Simulation summary

hexagonal nickel zinc gallium nitride (Ni4ZnGaN2) (P-6m2, #187) was studied in PBEsol, where its volume of the conventional unit cell equals 83.05 Å³ and its number of atoms in the cell equals 8. orthorhombic hafnium molybdenum silicide (HfMoSi) (Fmmm, #69) was studied in r²SCAN+SOC, where its volume of the conventional unit cell equals 386.4 Å³ and its number of formula units Z equals 8. tetragonal mercury cadmium telluride (HgCd4Te5) (I-4, #82) was studied in r²SCAN+rVV10, where its volume of the conventional unit cell equals 692.4 Å³, its number of formula units Z equals 2 and its volume per atom equals 34.62 Å³. Within HSE06, cubic tin lead telluride (Sn3PbTe4) (Pm-3m, #221) is found to have a volume of the conventional unit cell of 261.9 Å³ and a number of atoms in the cell of 8. Within r²SCAN+U, Rb2NiPdF6 (R-3m) is found to have a volume of the conventional unit cell (hexagonal axes) of 877.8 Å³, a number of atoms in the cell of 60 and a volume per atom of 14.63 Å³. K4NaAlO4 (I-4) was studied in PBE, where its volume of the conventional unit cell equals 368.8 Å³ and its number of atoms in the cell equals 20. NaAlSi2O6 jadeite was studied in r2SCAN, where its volume of the conventional unit cell equals 402.4 Å³ and its number of formula units Z equals 4. Within r²SCAN+U, trigonal strontium lanthanum iron oxide (Sr2LaFe3O9) (P-3c1, #165) is found to have a volume of the conventional unit cell (Z = 2) of 349.2 Å³. Within GFN1-xTB (tight binding), cubic AgBr (silver monobromide) (F-43m, #216) is found to have a volume of the conventional unit cell of 253.0 Å³ and a number of atoms in the cell of 8. PdZnAl4As4 (I-4) was studied in r2SCAN, where its volume of the conventional unit cell equals 452.0 Å³ and its number of formula units Z equals 2. Within PET-OMat-S (machine-learned potential), tetragonal magnesium cadmium sulfide (MgCdS2) (P4/mmm, #123) is found to have a volume of the conventional unit cell of 78.09 Å³ and a number of atoms in the cell of 4. Within MACE-MPA-0 (machine-learned potential), orthorhombic zirconium titanium oxide (ZrTi3O8) (C222, #21) is found to have a volume of the conventional unit cell of 302.4 Å³ and a number of formula units Z of 2. Within HSE06, orthorhombic lanthanum zinc oxide (La2ZnO4) (Pnma, #62) is found to have a volume of the conventional unit cell of 482.4 Å³ and a number of atoms in the cell of 28. Within SevenNet-l3i5 (machine-learned potential), orthorhombic Sr4O2TeSe (Amm2, #38) is found to have a volume of the conventional unit cell of 440.2 Å³ and a number of formula units Z of 2. trigonal BaCuSi2BS7 (P31, #144) was studied in r2SCAN, where its volume of the conventional unit cell (Z = 3) equals 719.6 Å³. GeSi5 (Pmma) was studied in Tersoff (force field), where its volume of the conventional unit cell equals 245.2 Å³ and its number of atoms in the cell equals 12. Within PBEsol, tetragonal calcium cadmium arsenide (CaCd2As2) (I4/mmm, #139) is found to have a volume of the conventional unit cell (Z = 2) of 230.1 Å³. Within HSEsol, tetragonal sodium zinc phosphide (NaZnP) (P4/nmm, #129) is found to have a volume of the conventional unit cell (6 atoms) of 110.3 Å³ and a volume per atom of 18.39 Å³. Within PBE, orthorhombic Zn2Zr4NiPdIn2 (Amm2, #38) is found to have a volume of the conventional unit cell (Z = 2) of 380.5 Å³ and a volume per atom of 19.02 Å³. Within r2SCAN, tetragonal Mo5GeB2 (I4/mcm, #140) is found to have a volume of the conventional unit cell of 411.2 Å³, a number of formula units Z of 4 and a volume per atom of 12.85 Å³. Within LDA, monoclinic magnesium tin cadmium selenide (Mg2SnCdSe4) (C2/m, #12) is found to have a volume of the conventional unit cell (16 atoms) of 354.1 Å³ and a volume per atom of 22.13 Å³. tetragonal calcium lead oxide (CaPb4O5) (I4/m, #87) was studied in r2SCAN, where its volume of the conventional unit cell equals 369.8 Å³ and its number of formula units Z equals 2. Within r2SCAN, AlNbO4 (I41md) is found to have a volume of the conventional unit cell (24 atoms) of 247.4 Å³ and a volume per atom of 10.31 Å³. Within PET-MAD-S 1.6 (machine-learned potential), tetragonal palladium silicide (Pd4Si) (P4/nmm, #129) is found to have a volume of the conventional unit cell of 151.3 Å³ and a number of atoms in the cell of 10. Within r²SCAN+rVV10, monoclinic W2TeSeS2 (Cm, #8) is found to have a volume of the conventional unit cell of 249.0 Å³, a number of atoms in the cell of 12 and a volume per atom of 20.75 Å³. Within PET-OMat-S (machine-learned potential), B2 LiAg is found to have a volume of the conventional unit cell of 32.20 Å³, a number of formula units Z of 1 and a volume per atom of 16.10 Å³. monoclinic intermetallic Hf4Pt3Pd (Pm, #6) was studied in HSE06, where its volume of the conventional unit cell (8 atoms) equals 149.0 Å³ and its volume per atom equals 18.63 Å³. tetragonal silver copper sulfide (Ag3CuS2) (I41/amd, #141) was studied in BEEF-vdW, where its volume of the conventional unit cell equals 964.8 Å³, its number of formula units Z equals 8 and its volume per atom equals 20.10 Å³. trigonal calcium magnesium antimonide (CaMg2Sb2) (P-3m1, #164) was studied in r²SCAN+rVV10, where its volume of the conventional unit cell (5 atoms) equals 140.7 Å³ and its volume per atom equals 28.14 Å³. Within rev-vdW-DF2, hexagonal Al2PCl (P-6m2, #187) is found to have a volume of the conventional unit cell (Z = 2) of 234.5 Å³ and a volume per atom of 29.31 Å³. CaCu5-type LaNi5 (P6/mmm) was studied in PBEsol, where its volume of the conventional unit cell equals 82.05 Å³ and its number of atoms in the cell equals 6. cubic cesium sodium rhodium fluoride (Cs2NaRhF6) (Fm-3m, #225) was studied in WC, where its volume of the conventional unit cell equals 644.5 Å³ and its number of formula units Z equals 4.